First-principles data

r²SCAN gives SrMg2Bi2 (space group Fmmm) a unit-cell volume (20 atoms) of 622.2 Å³.
GGA-PBEsol predicts that Sc2Ni2Pd2ZnCd (space group P-4m2) has a unit-cell volume of 120.9 Å³, a number of formula units Z of 1 and a volume per atom of 15.11 Å³.
LAK predicts that Ca2STe (space group R-3m) has a unit-cell volume (hexagonal axes) of 339.7 Å³ and a number of atoms in the cell of 12.
GGA-PBEsol gives InAsO4 (space group P21/c) a unit-cell volume (Z = 2) of 130.8 Å³.